Computed values

Calculations on BaPtGe in P213 with DFT-r2SCAN yield a compression modulus of 73 GPa.

With DFT-PBEsol, we obtain for YPt2Zn in I4/mmm a ΔEf of -0.84 eV/atom.

With DFT-PBEsol, we obtain for a neutral Pt vacancy in Pt3Pd3Ge2Si in P3 (27-atom cell, from the pure elements) an energy of formation of 1.16 eV.

Calculations on TaS3 in P2_1/m with r²SCAN and r²SCAN+rVV10 yield a low-frequency dielectric constant of 21.4.

With DFT-r2SCAN, we obtain for ZnPd4Mg in C2/m a 44 component of the elastic stiffness tensor in Voigt notation of 60.3 GPa, a 55 component of the elastic stiffness tensor in Voigt notation of 65.6 GPa, a 66 component of the elastic stiffness tensor in Voigt notation of 81.9 GPa, a 15 component of the elastic stiffness tensor in Voigt notation of -30.2 GPa, a 25 component of the elastic stiffness tensor in Voigt notation of 9.5 GPa and a 35 component of the elastic stiffness tensor in Voigt notation of 23.7 GPa.

Calculations on electrons in NaErS2 in R-3m with DFT-HSE06 yield a maximum power factor divided by relaxation time at 300 K of 12 ×10¹⁰ W/(m K² s), a maximum power factor divided by relaxation time at 600 K of 34 ×10¹⁰ W/(m K² s) and a maximum power factor divided by relaxation time at 900 K of 62 ×10¹⁰ W/(m K² s).

Calculations on LaAlHfO5 in C2/c with DFT-HSE06 yield a calculated energy gap of 5.09 eV.

Calculations on scandium on the titanium site (ScTi) in CuCo3TaTi in R3m (1 of 4 replaced) with DFT-r2SCAN yield a lattice parameter along the a axis of 4.778 Å, a unit cell dimension c of 11.38 Å, a mean dopant-site bond length (CN = 16) of 2.843 Å and a lattice volume change on a per-atom basis of 1.177 %.

Calculations on hcp Ir with DFT-r2SCAN yield a R(450 nm) of 70 %, a R(550 nm) of 66 %, a R(633 nm) of 64 % and a R(650 nm) of 65 %.

Calculations on AlInSe2 in I4/mcm (calculated at 600 K) with r²SCAN+rVV10 yield a frequency at 50% cumulative lattice thermal conductivity for 100 nm grains of 78 cm-1 and a frequency at 90% cumulative lattice thermal conductivity for 100 nm grains of 205 cm-1.

Calculations on Zr3Ir2Cu in Cmmm (-3% uniaxial strain along [001]) with PET-OMAD-S (machine-learned potential) yield an E_strained − E_unstrained of 2.544 meV per atom and a σ_uniaxial (tensile > 0) of -1.184 GPa.

Calculations on terbium on the zinc site (TbZn) in cubic ZnTe with r²SCAN+rVV10 with HSE06 band edges (remark: 4f levels left out) yield a (1+/1−) thermodynamic transition level above the valence band edge of 2.03 eV and a (1+/1−) thermodynamic transition level below the conduction band edge of 0.29 eV.